Computed values

According to r2SCAN+U, for one domain at 0 K, betaII-lithium zinc silicate has an abs(d_33) of 6.6 pC/N.